With DFT-r2SCAN, we obtain for Zr4InN (P2/m) (remark: metallic, and in good metals electrons carry most of the heat) a bulk-to-shear modulus ratio of 2.23, a longitudinal elastic wave velocity (vl) of 5.28 km/s, a S-wave velocity VS of 2.80 km/s, an average sound speed v_avg of 3.13 km/s, a Debye temperature TD of 345 K and a minimum phonon thermal conductivity of 0.83 W m⁻¹ K⁻¹.
Calculations on I41/a CaWO4(001) on Pnna GeAsSe(001) with r²SCAN+rVV10 with HSE06 band edges yield a valence band lineup (CaWO4 measured from GeAsSe) of -2.27 eV and a conduction band lineup (CaWO4 measured from GeAsSe) of 1.04 eV.
Calculations on Sc5Pd4Cu (No. 123) with DFT-r2SCAN yield a reflectance dip wavelength of 440 nm and a dip reflectance of 21 %.
Calculations on K2MgSnTe4 (No. 121) with r²SCAN+rVV10 yield a CBM effective mass of 0.41 m_0.
With HSE06 + SOC, we obtain for the AlxGa1−xSb (x = 0.75)/In0.0625Ga0.9375As0.3125Sb0.6875 heterojunction on InAs(001) a conduction band lineup (In0.0625Ga0.9375As0.3125Sb0.6875 measured from Al0.75Ga0.25Sb) of -0.721 eV, a valence band lineup (Al0.75Ga0.25Sb measured from In0.0625Ga0.9375As0.3125Sb0.6875) of -0.252 eV, a calculated Eg(Al0.75Ga0.25Sb) of 1.313 eV and a calculated Eg(In0.0625Ga0.9375As0.3125Sb0.6875) of 0.341 eV.
Calculations on C22H30N2O12 (No. 2) with r²SCAN+rVV10 shifted to the HSE06 gap yield an E_onset (direct absorption, α = 1/μm) of 3.88 eV, a calculated absorption edge offset above Eg of 0.02 eV, an E_onset (direct absorption, α = 10/μm) of 3.97 eV, a linear absorption coefficient (direct transitions, 589 nm) of 0.00 per μm and a maximum theoretical PV efficiency for a 0.5-micrometer-thick absorber (direct absorption only) of 0.1 %.
With r²SCAN+rVV10, we obtain for HfTe3 (No. 63) an unscreened Drude plasma energy of 3.57 eV, a smallest eigenvalue of the unscreened plasma frequency tensor of 0.82 eV, a first (lowest) plasmon energy of 17.70 eV, a solar absorptance αs (opaque) of 58 % and a width of the hyperbolic frequency range of 0.02 eV.
With r²SCAN+rVV10, we obtain for the Bi15Po2O16Cl15(0 0 1) surface (No. 99) (remark: may be polar) a γ_surf of 0.25 J/m2.
Calculations on S_i migration in Sb2S3 (No. 12) (path: the easiest) with r²SCAN+rVV10 on a learned potential's paths yield an E_mig of 0.62 eV.
With r²SCAN+rVV10, we obtain for Sn2WO5 (No. 14) (temperature: 600 K) a median heat-carrier MFP of 7.5 nm, a median heat-carrier speed of 1.7 km/s and a median τph (heat carriers) of 4.5 ps.
With r²SCAN+U, we obtain for Ca3Mn2Si4O14 (C2/c) a distance to the convex hull of 7 meV per atom and a density of 3.46 g cm⁻³.
With r²SCAN+rVV10, we obtain for P63/mmc Ru(0001) on Fm-3m CaF2(111) (remark: this method failed a lab check: work of separation) a W_sep of 0.58 J/m2.
Calculations on NaBaIF2 (No. 99) with DFT-HSE06 yield a calculated bandgap of 5.53 eV.
With DFT-r2SCAN, we obtain for TlNiAlF6 (P312) an E_f of -2.92 eV atom⁻¹.
Calculations on Ti2TaZn (No. 123) with DFT-r2SCAN yield a Ti spin moment magnitude (with SOC) of 0.64 μB and a net μ_spin (SOC) of 1.48 μB per formula unit.
Calculations on Bi on Ga's site in Bi25GaO39 (P1) with r²SCAN with HSE06 band edges (remark: further charges may be stable) yield a transition level ε(2+/1+) measured from the VBM of 1.27 eV, a transition level ε(2+/1+) measured down from the CBM of 2.16 eV, a transition level ε(1+/0) measured from the VBM of 1.30 eV and a transition level ε(1+/0) measured down from the CBM of 2.12 eV.